{"compound": "GeCu3", "space_group": "P63/mmc", "method": "DFT (LDA)", "cell volume V [Å³]": 95.38, "number of atoms in the cell": 8, "volume per atom [Å³]": 11.92}
{"compound": "TaNb2N3", "space_group": "P-6m2, #187", "method": "DFT-PBE", "unit cell volume [Å³]": 65.56, "number of atoms in the cell": 6}
{"compound": "W3Mo", "space_group": "Fm-3m, #225", "method": "DFT-r2SCAN", "conventional cell volume (16 atoms) [Å³]": 253.1}
{"compound": "PtGaI7", "space_group": "Cm, #8", "method": "r2SCAN+D4", "unit cell volume [Å³]": 720.5, "number of formula units Z": 2}
{"compound": "In3GaTe4", "space_group": "P3m1, #156", "method": "PBE+D3(BJ)", "volume of the unit cell (8 atoms) [Å³]": 267.2}
{"compound": "NbPt3", "space_group": "Pm-3m, #221", "method": "DFT-HSE06", "volume of the conventional unit cell (Z = 1) [Å³]": 62.05}
{"compound": "Tl2Mn3Se4", "space_group": "P42/mcm", "method": "DFT-r2SCAN", "conventional cell volume (18 atoms) [Å³]": 473.0}
{"compound": "Sr2Cu6P5", "space_group": "I4/mmm, #139", "method": "DFT-PBEsol", "unit-cell volume (Z = 2) [Å³]": 398.6}
{"compound": "Ti3SnC", "space_group": "Pm-3m", "method": "DFT-r2SCAN", "unit-cell volume [Å³]": 75.67, "number of formula units Z": 1}
{"compound": "CaZn2Sn", "space_group": "Fm-3m, #225", "method": "BEEF-vdW", "unit cell volume (Z = 4) [Å³]": 363.8}
{"compound": "Hg4ZnSe4Te", "space_group": "Imm2, #44", "method": "Stillinger-Weber (force field)", "volume of the unit cell [Å³]": 562.1, "number of formula units Z": 2}
{"compound": "(PCl3)(POCl3)", "space_group": "P-1, #2", "method": "r2SCAN+rVV10", "volume of the unit cell [Å³]": 458.6, "number of formula units Z": 2}
{"compound": "In6P2As3Sb", "space_group": "Cm, #8", "method": "PBEsol+D3", "unit cell volume [Å³]": 676.3, "number of atoms in the cell": 24, "volume per atom [Å³]": 28.18}
{"compound": "LiBe5(NO2)F12", "space_group": "P1, #1", "method": "r2SCAN+rVV10", "cell volume [Å³]": 298.6, "number of atoms in the cell": 21}
{"compound": "MgZrRhPt", "space_group": "F-43m, #216", "method": "DFT-r2SCAN", "cell volume [Å³]": 267.5, "number of atoms in the cell": 16}
{"compound": "WMoN2", "space_group": "P3m1", "method": "SevenNet-l3i5 (machine-learned potential)", "unit-cell volume [Å³]": 47.57, "number of formula units Z": 1, "volume per atom [Å³]": 11.89}
{"compound": "MnV2O4", "space_group": "Fd-3m, #227", "method": "BLYP", "cell volume V [Å³]": 630.0, "number of atoms in the cell": 56}
{"compound": "CrMoN2", "space_group": "Cm, #8", "method": "SevenNet-l3i5 (machine-learned potential)", "unit cell volume (Z = 8) [Å³]": 297.8}
{"compound": "Cs3S5", "space_group": "P1, #1", "method": "r2SCAN+rVV10", "unit cell volume [Å³]": 531.8, "number of atoms in the cell": 16}
{"compound": "TaNbWMo", "space_group": "F-43m, #216", "method": "DFT-PBEsol", "volume of the unit cell [Å³]": 262.6, "number of atoms in the cell": 16}
{"compound": "Y2MnB6", "space_group": "Pbam, #55", "method": "DFT-r2SCAN", "unit-cell volume [Å³]": 378.0, "number of formula units Z": 4, "volume per atom [Å³]": 10.50}
{"compound": "SnSi4", "space_group": "C2/m, #12", "method": "DFT-PBEsol", "conventional cell volume [Å³]": 450.3, "number of atoms in the cell": 20}
{"compound": "YCu", "space_group": "P6_3/mmc, #194", "method": "MACE-MPA-0 (machine-learned potential)", "cell volume V (Z = 2) [Å³]": 92.44, "volume per atom [Å³]": 23.11}
{"compound": "Sr2CaAs2O8", "space_group": "R-3m, #166", "method": "DFT-PBEsol", "volume of the conventional unit cell (hexagonal axes, 39 atoms) [Å³]": 527.9}